At the HSE06+BSE level, monoclinic SnSc2SiO7 (Cm) (lattice fixed to that of Sc2SnGeO7) shows a binding energy of the first direct exciton of 0.832 eV, a lowest optically allowed excitonic transition energy of 4.909 eV and an index of refraction at 589 nm (excitons included) of 1.991.
According to DFT-r2SCAN, Ca3Ta on amorphous HfSiO4 (remark: a learned potential made the glass) has a vacuum work function of the separated metal slab of 2.73 eV.